DFT results

mercury(II) oxide (HgO) (P3₂21), CB electrons by PBEsol on HSE06 bands with spin–orbit coupling => drift mobility along the a axis at 300 K 8.7 cm² V⁻¹ s⁻¹, carrier drift mobility in the c direction at 300 K 27 cm² V⁻¹ s⁻¹
ThAu₂Si₂ (I4/mmm), (101) face, terminated by Au over Si by r2SCAN meta-GGA => work function 4.66 eV
Ti2Ru6B (Fm-3m) by DFT (PBEsol) => B_0 272 GPa
NiAlP (F4̄3m) by r2SCAN meta-GGA => shear modulus μ 52.5 GPa, Young modulus 141 GPa, Poisson ratio (ν) 0.34, crystal density 4.84 g/cm³, hydrostatic bulk modulus 149 GPa, universal elastic anisotropy index 1.8
AgZn3InTe5 (P1) by r2SCAN meta-GGA => formation enthalpy -0.47 eV atom⁻¹
ordered AuGa₀.₅Al₀.₅O₂ (P3̄m1), carriers: holes by PBEsol, with HSE06's band energies => acoustic-phonon contribution to the hole resistivity, to the nearest 5% 10 %, hole density-of-states effective mass (HSE06 bands) 3.49 mₑ
RuCu (Pm-3m) by r2SCAN meta-GGA => formation enthalpy 0.45 eV atom⁻¹
BiGa₂OF₇ (Imm2) by r2SCAN meta-GGA => B_0 68 GPa
Ba₂Co(SeO₃)₃ (P1̄) by r2SCAN+U (remark: without scattering by spins) => r2SCAN+U phonon thermal conductivity in the a direction at 300 K from Boltzmann transport theory 1.04 W/mK, lattice thermal conductivity along the b axis at 300 K (BTE, r2SCAN+U) 0.88 W/mK, lattice thermal conductivity along the c axis at 300 K (BTE, r2SCAN+U) 1.19 W/mK, largest eigenvalue of κ_lat (r2SCAN+U, phonon BTE, T = 300 K) 1.26 W/mK, κ_l,avg (300 K, isotopically pure, BTE, r²SCAN+U) 1.06 W/mK
Mg₆RhPd₅ (Cmmm) by r2SCAN meta-GGA => Bader partial charge averaged over Mg sites 1.58 e, Bader partial charge averaged over Rh sites -1.78 e, Bader partial charge averaged over Pd sites -1.54 e
orthorhombic lanthanum ferrite by HSE06 hybrid DFT => calculated minimum direct band gap 3.64 eV, crystal density 6.65 g/cm³, decomposition energy (negative if stable) -57 meV atom⁻¹; vs experimental value: density = 6.631 g/cm³ (perovskite, from unit-cell volume)
Ag₅AuSe₄ (C2/m) by r2SCAN meta-GGA => CIELAB lightness L* 63, a* value 9, b* value -1, chroma in the CIE L*a*b* colour space 9
FeNi₄Pt₃ (Immm) by r2SCAN meta-GGA => Fe magnetic moment 3.40 μ_B
AgHgRhF₆ (P3̄1c) by r2SCAN meta-GGA => Bader partial charge averaged over Ag sites 0.86 e, Bader partial charge averaged over Hg sites 1.31 e, Bader partial charge averaged over Rh sites 1.67 e, Bader partial charge averaged over F sites -0.64 e
Zr2SnN (P63/mmc) by r2SCAN meta-GGA => position of the reflectivity dip 650 nm, dip reflectance 50 %
Ba₂SrIn₂Bi₄ (C2/m) by r2SCAN+rVV10 => absolute value of eQV_zz/h at the strontium nucleus 14.1 MHz, max. NQR freq. (Sr) 2.16 MHz, principal EFG component V_zz at the In site 7.84 ×10²¹ V/m², η of the EFG at In 0.81, absolute value of eQV_zz/h at the indium nucleus 146 MHz, max. NQR freq. (In) 23.0 MHz
hydrogen chloride (HCl) (Pm3̄m), at 1.5 GPa by r2SCAN+rVV10 => crystal density 2.477 g/cm³, mean nearest-neighbor separation 2.513 Å, minimum pair distance r_min around H sites 2.513 Å; vs experimental value: HCl (cubic, Fm-3m) at ambient pressure: density = 1.469 g/cm³ (107 K)
I in Al at 600 K by r2SCAN meta-GGA => free energy of grain boundary segregation -1.79 eV, E_seg at the most stable site -2.25 eV, solute misfit volume 18.7 Å³
La₂AlGe (Amm2) by DFT (PBEsol) => electronic DOS in a window of about ±0.2 eV centered on the Fermi energy 0.962 states/eV per atom, mean Fermi velocity ⟨v_F⟩ 2.482 10⁵ m/s
CsLi2(NH2)3 (Cmcm) by r2SCAN+rVV10 => second-order elastic constant C11 40.3 GPa, second-order elastic constant C12 15.0 GPa, second-order elastic constant C13 14.3 GPa, second-order elastic constant C22 36.1 GPa, second-order elastic constant C23 13.7 GPa, second-order elastic constant C33 50.5 GPa
Ag4SeS (P4mm) by r2SCAN shifted to the HSE06 gap => calculated absorption edge offset above E_g 1.22 eV, direct-transition absorption onset at α = 10 × 10⁴ cm⁻¹ 2.56 eV, α at 589 nm (direct transitions only) 0.00 per μm, ideal solar cell efficiency for a 0.5 μm thick absorber with direct absorption only 5.6 %
BaZnIn (C2/m) by r2SCAN meta-GGA => B_0 23 GPa
RbSbBrF₃ (P1̄), vacancy on the F sublattice, 2i site at (0.22, 0.26, 0.7) by r2SCAN with HSE06 band edges => no. of unpaired e⁻ (charge +1) 0.00, no. of unpaired e⁻ (charge 0) 1, no. of unpaired e⁻ (charge -1) 0.00
RhIrP₆ (C2/m), 193Ir Mössbauer spectroscopy by r2SCAN meta-GGA => iridium isomer shift referenced to metallic iridium 0.52 mm/s
Sc2CoSi (Amm2) by r2SCAN meta-GGA => ρ × λ (worst axis) 74.4 ×10⁻¹⁶ Ω m²
TaCu5Au4 (P4/mmm) by r2SCAN meta-GGA (remark: elastically unstable) => second-order elastic constant C11 167 GPa, second-order elastic constant C12 178 GPa, second-order elastic constant C13 153 GPa, second-order elastic constant C33 223 GPa, second-order elastic constant C44 70.2 GPa, second-order elastic constant C66 95.8 GPa
atokite (Pd₃Sn), +1.5% biaxial strain parallel to (111) by PET-OMAD-S (machine-learned potential) (remark: without LO-TO splitting) => highest Γ-point phonon frequency 199 cm-1
Ba₂Zn₂AsSbF₂ (P4mm) by r2SCAN meta-GGA (remark: doubtful) => lowest optical phonon frequency at Γ (imaginary shown as negative) -52.36 cm-1
C₈H₁₉N₂O₂PS₂ (P1̄) by r2SCAN+rVV10 => electron effective mass m* 9.10 mₑ
Ga₂AlTe₃ (C2/m) by r2SCAN+rVV10 => convex hull distance ΔE_hull 0.0 meV atom⁻¹, cohesive energy E_c 3.32 eV atom⁻¹, crystal density 4.93 g/cm³, heat of formation with spin-orbit effects included -0.426 eV atom⁻¹
ordered CuIn₀.₅Ga₀.₅S₂ (I4̄), Mg-for-Cu substitution, 2c site at fractional coordinates (0, 0.5, 0.25), growth optimized for forming this defect by r2SCAN with HSE06 band edges => defect formation energy E^f for a mid-gap Fermi level 0.32 eV
film of tetragonal Si₃Ge(110) [diamond structure (100)] on tetragonal BaO₂(001) by r2SCAN+rVV10 => work of interfacial separation 1.89 J/m^2, shortest interatomic distance across the interface 1.55 Å, interfacial dipole shift 0.37 eV